cooperite (PtS) (+1.5% isotropic strain within the (001) plane) was studied in LDA, where its hole effective mass (harmonic mean over directions) equals 0.356 m_e, its E_strain equals 4.059 meV/atom and its avg. in-plane stress (+ = tension) equals 2.367 GPa.

Within r2SCAN+rVV10, Ag6RhBr12 (R-3) is found to have a minimum rhodium–bromine bond distance d_min of 2.48 angstrom and a minimum silver–bromine bond distance d_min of 2.60 angstrom.

ZnAl4As4Se (R3m) was studied in r²SCAN, where its hull distance equals 4 meV/atom, its E_coh per atom equals 3.65 eV/atom and its ρ equals 4.01 g/cm³.

Within PET-OMAD-S (machine-learned potential), Zr7PtSi8 (Cm) (remark: without LO-TO splitting) is found to have an ω_max(Γ) of 424 1/cm.

Within r2SCAN with HSE06 band edges, N on O's site in CaO2 (C2/c) is found to have a ZPL position for hole capture by a center of charge -1 of 2.98 eV, a Franck–Condon relaxation energy on hole trapping by the -1 charge state of 1.53 eV, a mean energy of the phonons coupled to hole capture by a centre of charge -1 of 71 meV, a lower bound on the Huang–Rhys factor S for hole capture in charge state -1 of 21.6, a ΔEb (classical, nonradiative hole capture, q = -1) of 0.34 eV and a luminescence band maximum for radiative capture of a hole by the defect with charge -1 of 1.44 eV.

Within r2SCAN+rVV10, single-layer GaSe in contact with W(111) (remark: the sheet didn't stay whole) is found to have an unrelaxed work of separation W_sep of 3.81 J/m2, an equilibrium interlayer distance deq of 1.81 angstrom, a work function Φ of the contact of 4.24 eV and a sheet-induced vacuum level shift of 0.737 eV.

FeGeF6 (P-1) was studied in r2SCAN+U, where its phonon contribution to the Helmholtz free energy (T = 50 K) equals 58 meV/atom, its phonon contribution to the Helmholtz free energy (T = 100 K) equals 56 meV/atom, its phonon contribution to the Helmholtz free energy (T = 200 K) equals 45 meV/atom, its phonon contribution to the Helmholtz free energy (T = 298 K) equals 26 meV/atom, its phonon contribution to the Helmholtz free energy (T = 600 K) equals -71 meV/atom and its phonon contribution to the Helmholtz free energy (T = 1000 K) equals -255 meV/atom.

Within r2SCAN+rVV10, HgZn2Te3 (Cc) is found to have a cell volume per atom of 30.1 A^3/atom.

In experiments on bulk HfO2 (phase not stated), the band gap is 6.0 eV. a t-HfO2(101) slab (11.7 Å slab) was studied in HISS+SOC, where its calculated band gap equals 6.75 eV.

A neutral Ga vacancy in GaMo4S8 (R3m) (Ga-rich) was studied in r²SCAN, where its defect formation energy without geometry optimisation equals 3.89 eV and its variation of the total magnetic moment equals -3 μ_B.

B2O3(01-11) (P3121)/BaSnO3(110) (Pm-3m) was studied in r2SCAN+rVV10, where its interface separation energy equals 1.08 J/m2, its shortest interatomic distance across the interface equals 1.45 angstrom and its interface dipole potential step ΔV equals 2.39 eV.

EuGeRuO6 (P312) was studied in r²SCAN, where its m*_DOS (electrons) equals 19 m_e, its effective density of states in the conduction band at 300 K equals 2.1e+21 cm^-3, its gap to the next-higher conduction band in the same spin channel equals 0.05 eV, its hole effective mass equals 14 m_e, its mdh* equals 11 m_e and its NV (300 K) equals 9.6e+20 cm^-3.

BeO2 (Pa-3) (+1% isotropic strain within the (001) plane) was studied in r²SCAN (remark: without LO-TO splitting), where its ω_max(Γ) equals 958 1/cm.

Within r2SCAN+rVV10 with HSE06 band edges, Al at the Mg position (Al_Mg) in MgZnSe2 (P3m1) is found to have a (0/1+) defect level above the top of the valence band of 2.74 eV and a (0/1+) defect level below the bottom of the conduction band of 0.03 eV.

Within r²SCAN, LaRhSn (C2/m) is found to have a Re(ε) at 633 nm of 3.0 and an optical dielectric constant (imaginary part, 633 nm) of 17.

Within r2SCAN shifted to the HSE06 gap, K3CePu2O9 (Cm) is found to have a long-wavelength index of refraction of 2.20, a high-frequency relative permittivity of 4.85, a n(589 nm) of 2.68, a static electronic birefringence of 0.148, a Δn at 589 nm of 0.769 and an optical absorption edge at 1 μm⁻¹ (direct transitions only) of 2.17 eV.